We ran DD-r2SCANH with spin-orbit coupling on Mg2NbN3 (P42/mnm) and found that its DD-r2SCANH minimum direct gap minus fundamental gap is 0.05 eV.
We ran DD-r2SCANH with spin-orbit coupling on double perovskite Ca2ScNbO6 and found that its DD-r2SCANH minimum direct gap minus fundamental gap is 0.00 eV.
When alpha-PbO2-type SnO2 (Pbcn) is calculated with DD-r2SCANH with spin-orbit coupling, the DD-r2SCANH minimum direct gap minus fundamental gap is 0.00 eV.
When β-KBiSe2 is calculated with DD-r2SCANH with spin-orbit coupling, the DD-r2SCANH minimum direct gap minus fundamental gap is 0.26 eV.
When enargite-type Cu3PSe4 is calculated with DD-r2SCANH with spin-orbit coupling, the DD-r2SCANH minimum direct gap minus fundamental gap is 0.00 eV.
When Mg2Ge3O8 (P63mc) is calculated with DD-r2SCANH with spin-orbit coupling, the DD-r2SCANH minimum direct gap minus fundamental gap is 0.04 eV.
When AgCd2InS4 (No. 8) is calculated with DD-r2SCANH with spin-orbit coupling, the DD-r2SCANH minimum direct gap minus fundamental gap is 0.00 eV.
When Zn8TeSe2S5 (No. 5) is calculated with DD-r2SCANH with spin-orbit coupling, the DD-r2SCANH minimum direct gap minus fundamental gap is 0.00 eV.
When Al4CO4 (No. 36) is calculated with DD-r2SCANH, the DD-r2SCANH minimum direct gap minus fundamental gap is 0.14 eV.
We ran DD-r2SCANH with spin-orbit coupling on Cu2Mg11S12 (R-3m) and found that its DD-r2SCANH minimum direct gap minus fundamental gap is 0.30 eV.
We ran DD-r2SCANH with spin-orbit coupling on delafossite CuGaO2 (No. 166) and found that its DD-r2SCANH minimum direct gap minus fundamental gap is 1.29 eV.
We ran DD-r2SCANH with spin-orbit coupling on Ca2ZrO4 (No. 55) and found that its DD-r2SCANH minimum direct gap minus fundamental gap is 0.00 eV.
When ZnB2O4 (No. 82) is calculated with DD-r2SCANH with spin-orbit coupling, the DD-r2SCANH minimum direct gap minus fundamental gap is 0.35 eV.